compound	symmetry	system	theory	result
Rb2Pb(SeO4)2	R-3m	electron transport	r²SCAN + SOC	highest power factor normalised by the relaxation time at 300 K 4.9 ×10¹⁰ W/(m K² s); highest power factor normalised by the relaxation time at 600 K 10 ×10¹⁰ W/(m K² s); highest power factor normalised by the relaxation time at 900 K 13 ×10¹⁰ W/(m K² s)
Ag2HgGeS4	I-42m	electrons	HSE06 + SOC	highest power factor normalised by the relaxation time at 300 K 1.6 ×10¹⁰ W/(m K² s); highest power factor normalised by the relaxation time at 600 K 4.3 ×10¹⁰ W/(m K² s); highest power factor normalised by the relaxation time at 900 K 7.8 ×10¹⁰ W/(m K² s)
ordered InAs0.25P0.75	Amm2	electron transport	r²SCAN + SOC	highest power factor normalised by the relaxation time at 300 K 0.95 ×10¹⁰ W/(m K² s); highest power factor normalised by the relaxation time at 600 K 2.6 ×10¹⁰ W/(m K² s); highest power factor normalised by the relaxation time at 900 K 5.0 ×10¹⁰ W/(m K² s)
Cu2MgSiSe2S2	C2	hole-type charge carriers	HSE06 + SOC	(PF/τ)_max (300 K, abs(S) ≥ 100 μV/K) 18 ×10¹⁰ W/(m K² s)